Mg3Cd5S7Te (space group Cm, No. 8) by GW (G₀W₀@r²SCAN) -> threshold energy for strong absorption (10 per micrometer) 4.152 eV, reflectance at 589 nm 14.89 %, index of refraction at 589 nm 2.257, optical constant k at λ = 589 nm 0.000, index of refraction at 193 nm 2.463, optical constant k at λ = 193 nm 1.319
HfZr2GeO8 (space group P-1, No. 2), 2/2 SL by DFT (r2SCAN) -> threshold energy for strong absorption (10 per micrometer) 4.913 eV, reflectance at 589 nm 14.09 %, index of refraction at 589 nm 2.202, optical constant k at λ = 589 nm 0.000, index of refraction at 193 nm 2.771, optical constant k at λ = 193 nm 0.878